Calculated properties

When the O_Cl defect in tetragonal BiOCl is calculated with r2SCAN+rVV10 with HSE06 band edges, the number of unpaired electrons per defect of charge +3 is 0.00, the number of unpaired electrons per defect of charge +2 is 1, the number of unpaired electrons per defect of charge +1 is 0.00, the number of unpaired electrons per defect of charge 0 is 1 and the number of unpaired electrons per defect of charge -1 is 0.00.

When the P_Si defect in Al2SiO5 (space group No. 58) is calculated with r2SCAN with HSE06 band edges, the number of unpaired electrons per defect of charge +1 is 0.00, the number of unpaired electrons per defect of charge 0 is 1 and the number of unpaired electrons per defect of charge -1 is 0.00.

When the C_N defect in phenacite-type Ge3N4 (6h site at (0.33, 0.3, 0.25)) is calculated with r2SCAN with HSE06 band edges, the number of unpaired electrons per defect of charge 0 is 1 and the number of unpaired electrons per defect of charge -1 is 0.00.

We ran r2SCAN with HSE06 band edges on the La_W defect in α-La2W2O9 (lattice site 2i, frac. coords [0.34, 0.35, 0.8]) and found that its number of unpaired electrons per defect of charge +3 is 0.00, its number of unpaired electrons per defect of charge +2 is 1, its number of unpaired electrons per defect of charge +1 is 0.00, its number of unpaired electrons per defect of charge 0 is 1 and its number of unpaired electrons per defect of charge -3 is 0.00.

We ran r2SCAN with HSE06 band edges on the V_Se defect in BaCuSeF (space group No. 129) and found that its number of unpaired electrons per defect of charge +2 is 0.00, its number of unpaired electrons per defect of charge 0 is 0.00, its number of unpaired electrons per defect of charge -1 is 1 and its number of unpaired electrons per defect of charge -2 is 0.00.

We ran r2SCAN with HSE06 band edges on the Li_Mg defect in magnesium zinc oxide Mg3ZnO4 (space group No. 215) (remark: further charges may be stable) and found that its number of unpaired electrons per defect of charge 0 is 1 and its number of unpaired electrons per defect of charge -1 is 0.00.

We ran r2SCAN with HSE06 band edges on the Si_Al defect in YAG (Y3Al5O12) (24d: 0.38, 0, 0.25) (remark: further charges may be stable) and found that its number of unpaired electrons per defect of charge +1 is 0.00 and its number of unpaired electrons per defect of charge 0 is 1.

When the Co_Ga defect in Ag2GaBO4 (space group No. 82) is calculated with r2SCAN with HSE06 band edges (remark: further charges may be stable), the number of unpaired electrons per defect of charge +1 is 5 and the number of unpaired electrons per defect of charge 0 is 4.

When the W_Sb defect in BiSb3O9 (space group No. 11) (at (0, 0, 0), Wyckoff 2a) is calculated with r2SCAN with HSE06 band edges (remark: further charges may be stable), the number of unpaired electrons per defect of charge +1 is 0.00 and the number of unpaired electrons per defect of charge 0 is 1.

When the Fe_Cd defect in mercury cadmium sulfide HgCdS2 (space group No. 31) is calculated with r2SCAN+rVV10 with HSE06 band edges, the number of unpaired electrons per defect of charge +1 is 5 and the number of unpaired electrons per defect of charge 0 is 4.

We ran r2SCAN with HSE06 band edges on the La_Sr defect in strontium aluminum oxide Sr2Al6O11 (space group No. 58) (4g (0.38, 0.64, 0)) (remark: further charges may be stable) and found that its number of unpaired electrons per defect of charge +1 is 0.00 and its number of unpaired electrons per defect of charge 0 is 1.

We ran r2SCAN with HSE06 band edges on La on Sr's site in SrGa2Si2O8 (space group P21/c) (remark: further charges may be stable) and found that its number of unpaired electrons per defect of charge +1 is 0.00 and its number of unpaired electrons per defect of charge 0 is 1.

We ran r2SCAN with HSE06 band edges on the F_O defect in silver molybdenum oxide Ag2Mo2O7 (space group No. 2) (lattice site 2i, frac. coords [0.17, 0.05, 0.67]) (remark: further charges may be stable) and found that its number of unpaired electrons per defect of charge +1 is 0.00 and its number of unpaired electrons per defect of charge 0 is 1.

We ran r2SCAN+rVV10 with HSE06 band edges on the H_i defect in lithium niobium chloride LiNb6Cl19 (space group No. 51) and found that its number of unpaired electrons per defect of charge +1 is 0.00, its number of unpaired electrons per defect of charge 0 is 1 and its number of unpaired electrons per defect of charge -1 is 0.00.

We ran r2SCAN with HSE06 band edges on the Au_Ba defect in barium silver gold oxide Ba4AgAuO6 (space group No. 63) (8g (0.15, 0.93, 0.25)) (remark: further charges may be stable) and found that its number of unpaired electrons per defect of charge +1 is 0.00, its number of unpaired electrons per defect of charge 0 is 1, its number of unpaired electrons per defect of charge -1 is 0.00 and its number of unpaired electrons per defect of charge -3 is 0.00.

We ran r2SCAN with HSE06 band edges on the Fe_Sn defect in copper tin sulfide Cu2SnS3 (space group No. 9) (remark: further charges may be stable) and found that its number of unpaired electrons per defect of charge -1 is 5.

When the V_Se defect in AgCuGa2Te2Se2 (space group No. 5) is calculated with r2SCAN+rVV10 with HSE06 band edges, the number of unpaired electrons per defect of charge 0 is 0.00, the number of unpaired electrons per defect of charge -1 is 1 and the number of unpaired electrons per defect of charge -2 is 0.00.

When the As_Ga defect in Ga4AsP3 (space group No. 215) is calculated with r2SCAN with HSE06 band edges, the number of unpaired electrons per defect of charge +2 is 0.00, the number of unpaired electrons per defect of charge +1 is 1, the number of unpaired electrons per defect of charge 0 is 0.00 and the number of unpaired electrons per defect of charge -1 is 1.

When the V_O defect in Rb2MoO2F4 (space group No. 40) is calculated with r2SCAN with HSE06 band edges (remark: further charges may be stable), the number of unpaired electrons per defect of charge +2 is 0.00 and the number of unpaired electrons per defect of charge +1 is 1.

We ran r2SCAN with HSE06 band edges on the Mn_Mg defect in Mg3Al2Si3O12 (space group No. 230) (remark: Its formation energy is below zero at every Fermi level, so either the crystal takes up this defect in bulk, or a competing phase that would limit it isn't listed) and found that its number of unpaired electrons per defect of charge +2 is 3, its number of unpaired electrons per defect of charge +1 is 4 and its number of unpaired electrons per defect of charge 0 is 5.

We ran r2SCAN with HSE06 band edges on the Ni_Mg defect in karrooite (MgTi2O5) and found that its number of unpaired electrons per defect of charge +3 is 1, its number of unpaired electrons per defect of charge +2 is 0.00, its number of unpaired electrons per defect of charge +1 is 3 and its number of unpaired electrons per defect of charge 0 is 2.

We ran r2SCAN with HSE06 band edges on the Ca_V defect in calcium vanadium oxide Ca2V2O7 (space group No. 12) and found that its number of unpaired electrons per defect of charge +3 is 0.00, its number of unpaired electrons per defect of charge +2 is 1, its number of unpaired electrons per defect of charge +1 is 0.00, its number of unpaired electrons per defect of charge -1 is 0.00, its number of unpaired electrons per defect of charge -2 is 1 and its number of unpaired electrons per defect of charge -3 is 0.00.

When the Mg_In defect in copper magnesium indium telluride CuMgInTe3 (space group No. 8) is calculated with r2SCAN+rVV10 with HSE06 band edges, the number of unpaired electrons per defect of charge 0 is 1 and the number of unpaired electrons per defect of charge -1 is 0.00.

When Nb on Ti's site in Zr3TiO8 (space group I-42m) is calculated with r2SCAN with HSE06 band edges (remark: further charges may be stable), the number of unpaired electrons per defect of charge +1 is 0.00 and the number of unpaired electrons per defect of charge 0 is 1.